{"formula": "Ca3MgZn", "sg": "Cmcm, orthorhombic", "xc": "r2SCAN", "colour CIELAB (L*)": 81, "colour CIELAB (a*)": 14, "colour CIELAB (b*)": 13, "colour CIELAB (C*)": 19}
{"formula": "Y3Te2", "sg": "R-3m, rhombohedral", "xc": "r2SCAN+rVV10", "states at the Fermi level [per eV per atom]": 0.58}
{"formula": "Cs2MoOBr5", "sg": "I4mm, tetragonal", "case": "(100) face, 3.7 Å thick film", "xc": "r2SCAN+D3(BJ)", "remark": "doubtful: it includes the strain energy of another functional's geometry", "surface energy [J/m2]": 0.17}
{"formula": "Cs3RbPd2TeSe3", "sg": "P1", "xc": "r2SCAN", "density [g/cm³]": 5.253, "mean distance to the nearest neighbour [Å]": 2.962, "lattice constant a [Å]": 6.959, "lattice constant b [Å]": 6.998, "lattice constant c [Å]": 7.812, "mean distance from Se to its 2 nearest neighbours [Å]": 2.529}